crystal & symmetry & method & result \\
\hline
Co8Mn3AlGa4 & Pm-3m & DFT-PBEsol & unit cell volume 179.6 Å³; number of formula units Z 1 \\
ordered PtSe$_{0.125}$S$_{0.875}$ & P1, #1 & CHGNet 0.3.0 (machine-learned potential) & unit cell volume 287.1 Å³; number of atoms in the cell 16 \\
RbInBr$_3$ & Imm2, #44 & PET-OMat-S+D3(BJ) (machine-learned potential) & cell volume V (20 atoms) 799.7 Å³ \\
Li$_4$Ge$_2$S$_5$O & Cm, #8 & DFT-r2SCAN & cell volume V 434.3 Å³; number of formula units Z 2; volume per atom 18.09 Å³ \\
Zn$_4$Al$_{12}$GeN$_2$O$_{27}$ & P$\bar{1}$, #2 & r²SCAN+rVV10 & unit cell volume (46 atoms) 450.8 Å³ \\
Zn$_4$Ag$_4$Ge & I4/mmm, #139 & HISS & unit cell volume 294.4 Å³; number of atoms in the cell 18 \\
Cr$_6$SnP & Pm$\bar{3}$, #200 & DFT-PBEsol & unit cell volume (8 atoms) 97.19 Å³ \\
AlCu & R-3m & PET-OMat-S (machine-learned potential) & volume of the conventional unit cell (hexagonal axes) 81.68 Å³; number of atoms in the cell 6 \\
InAs (indium arsenide) & Immm, #71 & DFT-r2SCAN & volume of the conventional unit cell 91.88 Å³; number of atoms in the cell 4 \\
C (carbon) & Fd$\bar{3}$m, #227 & PW91 & conventional cell volume 46.57 Å³; number of atoms in the cell 8 \\
TeOS & P2$_1$/m, #11 & r²SCAN+D3(BJ) & unit cell volume (Z = 2) 112.1 Å³ \\
SrMgHfPt2 & I-4m2 & MACE-MPA-0 (machine-learned potential) & unit cell volume 230.5 Å³; number of formula units Z 2 \\